r2SCAN+U gives Ni₃Cr₂Sb(PO₄)₆ (R3, no. 146) an energy above hull of 120 meV/atom, a states at Fermi level of 0.20 per eV per atom, an unenhanced Sommerfeld coefficient of 16.9 mJ/(mol K²), a density of 3.81 g/cm³ and a formation energy with spin-orbit coupling of -2.064 eV/atom.

r2SCAN meta-GGA predicts that HfZrZn₂ (Fm3̄m, no. 225) has an energy above hull of 19 meV/atom, a cohesive energy of 4.03 eV/atom, a states at Fermi level of 0.18 per eV per atom, an unenhanced Sommerfeld coefficient of 1.72 mJ/(mol K²), a density of 9.24 g/cm³ and a formation energy with spin-orbit coupling of -0.278 eV/atom.

r2SCAN meta-GGA gives La2Rh3Ir2B4 (Fmmm) an energy above hull of 31 meV/atom, a cohesive energy of 6.51 eV/atom, a states at Fermi level of 0.29 per eV per atom, an unenhanced Sommerfeld coefficient of 7.5 mJ/(mol K²), a density of 10.67 g/cm³ and a formation energy with spin-orbit coupling of -0.761 eV/atom.

r2SCAN meta-GGA gives HoPd₂Ge₂ (I4/mmm, no. 139) an energy above hull of 0.0 meV/atom, a states at Fermi level of 0.46 per eV per atom, an unenhanced Sommerfeld coefficient of 5.40 mJ/(mol K²) and a density of 9.65 g/cm³.

r2SCAN meta-GGA gives Mo₅Cr (Cmmm, no. 65) an energy above hull of 85 meV/atom, a cohesive energy of 5.19 eV/atom, a states at Fermi level of 0.50 per eV per atom, an unenhanced Sommerfeld coefficient of 7.14 mJ/(mol K²) and a density of 9.77 g/cm³.

r2SCAN meta-GGA gives Ba₄N₁₂Te (R3̄, no. 148) an energy above hull of 82 meV/atom, a cohesive energy of 4.53 eV/atom, a states at Fermi level of 0.42 per eV per atom, an unenhanced Sommerfeld coefficient of 16.7 mJ/(mol K²), a density of 4.14 g/cm³ and a formation energy with spin-orbit coupling of -0.532 eV/atom.

r2SCAN meta-GGA predicts that Nb5Ir4Au (P4/mmm) has an energy above hull of 9 meV/atom, a cohesive energy of 6.92 eV/atom, a states at Fermi level of 0.77 per eV per atom, an unenhanced Sommerfeld coefficient of 18.2 mJ/(mol K²), a density of 14.71 g/cm³ and a formation energy with spin-orbit coupling of -0.514 eV/atom.

r2SCAN meta-GGA gives CaRh₂GeSi (I4mm, no. 107) an energy above hull of 0.0 meV/atom, a cohesive energy of 5.26 eV/atom, a states at Fermi level of 0.27 per eV per atom, an unenhanced Sommerfeld coefficient of 3.25 mJ/(mol K²) and a density of 6.69 g/cm³.

r2SCAN meta-GGA predicts that Y₃Ni₃Al₈ (C2/m, no. 12) has an energy above hull of 96 meV/atom, a cohesive energy of 4.48 eV/atom, a states at Fermi level of 0.40 per eV per atom, an unenhanced Sommerfeld coefficient of 13.3 mJ/(mol K²) and a density of 4.53 g/cm³.

r2SCAN meta-GGA predicts that EuC₂ (I4/mmm, no. 139) has an energy above hull of 37 meV/atom, a cohesive energy of 5.99 eV/atom, a states at Fermi level of 0.82 per eV per atom, an unenhanced Sommerfeld coefficient of 5.79 mJ/(mol K²) and a density of 5.82 g/cm³.

r2SCAN meta-GGA gives Pd₆PtZn (Fm3̄m, no. 225) an energy above hull of 0.0 meV/atom, a cohesive energy of 4.17 eV/atom, a states at Fermi level of 1.39 per eV per atom, an unenhanced Sommerfeld coefficient of 26.24 mJ/(mol K²), a density of 12.69 g/cm³ and a formation energy with spin-orbit coupling of -0.203 eV/atom.

r2SCAN+U predicts that CeHg₂In₃Br₆ (C2/m, no. 12) has an energy above hull of 63 meV/atom, a states at Fermi level of 0.014 per eV per atom, an unenhanced Sommerfeld coefficient of 0.4 mJ/(mol K²), a density of 5.15 g/cm³ and a states at Fermi level with spin-orbit coupling of 0.013 per eV per atom.

r2SCAN meta-GGA gives U₂PtSi₃ (Pmm2, no. 25) an energy above hull of 21 meV/atom, a cohesive energy of 5.81 eV/atom, a states at Fermi level of 0.62 per eV per atom, an unenhanced Sommerfeld coefficient of 8.76 mJ/(mol K²), a density of 10.65 g/cm³ and a formation energy with spin-orbit coupling of -0.717 eV/atom.

r2SCAN meta-GGA predicts that Y3Mg3PdCuAg (P-6) has an energy above hull of 0.0 meV/atom, a cohesive energy of 3.55 eV/atom, a states at Fermi level of 0.81 per eV per atom, an unenhanced Sommerfeld coefficient of 17.10 mJ/(mol K²) and a density of 5.14 g/cm³.

r2SCAN+rVV10 gives CaSnSb (P4/nmm, no. 129) an energy above hull of 44 meV/atom, a cohesive energy of 3.51 eV/atom, a states at Fermi level of 0.27 per eV per atom, an unenhanced Sommerfeld coefficient of 1.95 mJ/(mol K²), a density of 5.06 g/cm³ and a formation energy with spin-orbit coupling of -0.685 eV/atom.

r2SCAN meta-GGA gives Cu₇Ag₃ (P4/mmm, no. 123) an energy above hull of 50 meV/atom, a cohesive energy of 3.54 eV/atom, a states at Fermi level of 0.30 per eV per atom, an unenhanced Sommerfeld coefficient of 7.0 mJ/(mol K²) and a density of 9.65 g/cm³.

r2SCAN meta-GGA gives Sc₂Zr₃Sb₃ (P6₃/mcm, no. 193) an energy above hull of 77 meV/atom, a cohesive energy of 4.90 eV/atom, a states at Fermi level of 0.81 per eV per atom, an unenhanced Sommerfeld coefficient of 15.28 mJ/(mol K²), a density of 6.78 g/cm³ and a formation energy with spin-orbit coupling of -0.806 eV/atom.

r2SCAN meta-GGA predicts that Au4In2Bi (C2/c) has an energy above hull of 60 meV/atom, a cohesive energy of 3.08 eV/atom, a states at Fermi level of 0.35 per eV per atom, an unenhanced Sommerfeld coefficient of 5.81 mJ/(mol K²), a density of 13.14 g/cm³ and a formation energy with spin-orbit coupling of -0.094 eV/atom.

r2SCAN meta-GGA predicts that ZrTiNi₂ (R3̄m, no. 166) has an energy above hull of 57 meV/atom, a cohesive energy of 5.29 eV/atom, a states at Fermi level of 0.59 per eV per atom, an unenhanced Sommerfeld coefficient of 5.52 mJ/(mol K²) and a density of 6.94 g/cm³.

r2SCAN meta-GGA predicts that BaSrZn2Ge2 (P-3m1) has an energy above hull of 0.0 meV/atom, a cohesive energy of 3.04 eV/atom, a states at Fermi level of 0.18 per eV per atom, an unenhanced Sommerfeld coefficient of 2.52 mJ/(mol K²) and a density of 5.34 g/cm³.

r2SCAN meta-GGA predicts that Fe₁₃Ni₃ (Amm2, no. 38) has an energy above hull of 15 meV/atom, a cohesive energy of 4.70 eV/atom, a states at Fermi level of 0.67 per eV per atom, an unenhanced Sommerfeld coefficient of 25.4 mJ/(mol K²) and a density of 8.07 g/cm³.

r2SCAN meta-GGA gives BaRu₂P₂ (I4/mmm, no. 139) an energy above hull of 0.0 meV/atom, a cohesive energy of 5.36 eV/atom, a states at Fermi level of 0.32 per eV per atom, an unenhanced Sommerfeld coefficient of 3.80 mJ/(mol K²) and a density of 6.69 g/cm³.

r2SCAN meta-GGA gives Mg₄In₂Ga₃ (C2/m, no. 12) an energy above hull of 82 meV/atom, a cohesive energy of 2.31 eV/atom, a states at Fermi level of 0.37 per eV per atom, an unenhanced Sommerfeld coefficient of 7.92 mJ/(mol K²) and a density of 4.83 g/cm³.

r2SCAN meta-GGA predicts that Sc₂IrGa (Fm3̄m, no. 225) has an energy above hull of 39 meV/atom, a cohesive energy of 5.37 eV/atom, a states at Fermi level of 0.44 per eV per atom, an unenhanced Sommerfeld coefficient of 4.16 mJ/(mol K²), a density of 8.32 g/cm³ and a formation energy with spin-orbit coupling of -0.858 eV/atom.

r2SCAN meta-GGA predicts that Ni₂Cu₃Al (Cmmm, no. 65) has an energy above hull of 61 meV/atom, a cohesive energy of 4.29 eV/atom, a states at Fermi level of 0.33 per eV per atom, an unenhanced Sommerfeld coefficient of 4.62 mJ/(mol K²) and a density of 8.18 g/cm³.

r2SCAN meta-GGA predicts that AgAuSe₂ (C2/m, no. 12) has an energy above hull of 0.0 meV/atom, a cohesive energy of 2.97 eV/atom, a states at Fermi level of 0.14 per eV per atom, an unenhanced Sommerfeld coefficient of 1.28 mJ/(mol K²), a density of 8.28 g/cm³ and a formation energy with spin-orbit coupling of -0.139 eV/atom.

r2SCAN meta-GGA predicts that La₃RhGe (Pnma, no. 62) has an energy above hull of 77 meV/atom, a cohesive energy of 4.97 eV/atom, a states at Fermi level of 0.84 per eV per atom, an unenhanced Sommerfeld coefficient of 9.95 mJ/(mol K²) and a density of 6.77 g/cm³.

r2SCAN meta-GGA predicts that BaHf₂CuAs₄ (Cmcm, no. 63) has an energy above hull of 4 meV/atom, a cohesive energy of 4.72 eV/atom, a states at Fermi level of 0.31 per eV per atom, an unenhanced Sommerfeld coefficient of 5.76 mJ/(mol K²), a density of 7.80 g/cm³ and a formation energy with spin-orbit coupling of -0.956 eV/atom.

r2SCAN meta-GGA gives Mg₂NiCu₄Zn (P4/mmm, no. 123) an energy above hull of 115 meV/atom, a cohesive energy of 3.18 eV/atom, a states at Fermi level of 0.36 per eV per atom, an unenhanced Sommerfeld coefficient of 6.72 mJ/(mol K²) and a density of 6.81 g/cm³.

r2SCAN meta-GGA gives SrNiIrZn (R3m) an energy above hull of 41 meV/atom, a cohesive energy of 4.03 eV/atom, a states at Fermi level of 0.53 per eV per atom, an unenhanced Sommerfeld coefficient of 5.00 mJ/(mol K²), a density of 8.29 g/cm³ and a formation energy with spin-orbit coupling of -0.259 eV/atom.

r2SCAN meta-GGA predicts that Ca₅Ga₂Ge₅ (C2/m, no. 12) has an energy above hull of 115 meV/atom, a cohesive energy of 3.53 eV/atom, a states at Fermi level of 0.32 per eV per atom, an unenhanced Sommerfeld coefficient of 9.1 mJ/(mol K²) and a density of 4.09 g/cm³.

r2SCAN meta-GGA predicts that Mg5Pt6Ga (Immm) has an energy above hull of 0.0 meV/atom, a cohesive energy of 4.68 eV/atom, a states at Fermi level of 0.19 per eV per atom, an unenhanced Sommerfeld coefficient of 5.4 mJ/(mol K²), a density of 12.34 g/cm³ and a formation energy with spin-orbit coupling of -0.854 eV/atom.